Computed values

* HfSSe (P3m1): rev-vdW-DF2 unit cell volume (3 atoms) 70.79 Å³